Calculated properties

PET-OMAD-S (machine-learned potential) predicts that a neutral V$_{\mathrm{Ag}}$ center (site 2 of 3) in Ag5 F6 (space group C2/m, No. 12) (33-atom simulation cell, Ag-rich chemical potentials) has an E$_{f}$ of 0.15 eV.

r2SCAN meta-GGA predicts that Au1 Mg1 Pd1 Ti1 (space group F$\bar{4}$3m, No. 216) has a density of states at the Fermi level of 0.76 per eV per atom.

r2SCAN meta-GGA gives B1 La2 Mn1 Pt6 (space group R$\bar{3}$m, No. 166) a largest sphere-integrated spin magnetic moment of 3.92 μ_B.

r2SCAN+U gives cubic CuRh$_{2}$O$_{4}$ an unscreened intraband plasma energy of 1.84 eV, an energy of the lowest plasmon mode of 8.48 eV, a solar absorptance α$_{s}$ (opaque) of 73 %, a T$_{lum}$ (film thickness 10 nm) of 61 % and a mean ε2 over 800–2500 nm (interband only, no Drude term) of 4.6.

r2SCAN meta-GGA predicts that Bi1 Hf4 P2 Sb1 (space group P$\bar{6}$m2, No. 187) has an unscreened intraband plasma energy of 2.49 eV, a smallest principal value of unscreened ħω_p of 2.18 eV, an energy of the lowest plasmon mode of 18.77 eV, a solar absorptance α$_{s}$ (opaque) of 48 %, a T$_{lum}$ (film thickness 10 nm) of 30 % and a width of the hyperbolic frequency range of 0.00 eV.

r2SCAN meta-GGA gives Cu2 Hg1 O4 (space group I4$_{1}$/a, No. 88) a gravimetric heat capacity (T = 300 K) of 0.350 kJ/(kg K).

r2SCAN meta-GGA gives hafnium germanate (space group P2$_{1}$2$_{1}$2, No. 18) (remark: without LO-TO splitting) a top zone-centre optical mode of 783 cm⁻¹.

r2SCAN meta-GGA predicts that Nb3 P1 (space group I$\bar{4}$, No. 82) has an ε$_{2}$ at 0.5 eV excluding the intraband (Drude) term of 105, an ε$_{2}$ at 0.75 eV excluding the intraband (Drude) term of 75, an ε$_{2}$ at 1 eV excluding the intraband (Drude) term of 54, an ε$_{2}$ at 1.25 eV excluding the intraband (Drude) term of 42, an ε$_{2}$ at 1.5 eV excluding the intraband (Drude) term of 38 and an ε$_{2}$ at 2 eV excluding the intraband (Drude) term of 28.

r2SCAN meta-GGA gives the (Ca$_{\mathrm{Al}}$–Si$_{\mathrm{Al}}$) defect complex in aluminium nitride an E$_{rel}$ (lowest found at r = 4.37 Å, q = 0, zero at the nearest pair) of 0.29 eV.

r2SCAN meta-GGA predicts that As1 B1 O1 V1 (space group P4/nmm, No. 129) has a volume scaling exponent of the magnetic moment of 0.30 and a bulk modulus B of 50.3 GPa.

HSE06 hybrid DFT gives the (110) surface of V2MoMn (space group Fm-3m) (8.3 Å film) an electronic density of states near the Fermi level (within about 0.2 eV) of 0.601 states/eV per atom.

HSE06+SOC predicts that electrons in the conduction band of B1 H10 Li4 N3 (space group I2$_{1}$3, No. 199) has a S (900 K, doping 1e+18 cm⁻³) of -576 μV/K, a S (900 K, doping 1e+19 cm⁻³) of -379 μV/K, a S (900 K, doping 1e+20 cm⁻³) of -191 μV/K and a S (900 K, doping 1e+21 cm⁻³) of -34 μV/K.

r2SCAN+rVV10 gives vanadium dihydride (111) on dinickel silicide (100) a work of separation of 2.67 J m⁻², a minimum interfacial distance of 1.58 angstrom and a contact potential difference Φ(VH$_{2}$) − Φ(Ni$_{2}$Si) of -0.09 eV.

r2SCAN+rVV10 gives Ge4 Ni1 Pt3 Ti4 (space group R3m, No. 160) a calculated widest gap in the density of states around E$_{F}$ of 0.914 eV and a calculated energy separation between the highest filled and lowest empty states of 0.914 eV.

r2SCAN+rVV10 gives Ge1 Pa2 S6 (space group Pnnm, No. 58) a sulfur 3p occupation number per atom of 4.3 and a centroid of the occupied S 3p PDOS (E$_{VBM}$ = 0) of -2.40 eV.

r2SCAN+rVV10 gives Sr$_{2}$Nb$_{5}$O$_{9}$(001) on iridium(100) a work of separation of 2.77 J m⁻², a minimum interfacial distance of 2.52 angstrom and a contact potential difference Φ(Sr$_{2}$Nb$_{5}$O$_{9}$) − Φ(Ir) of -2.45 eV.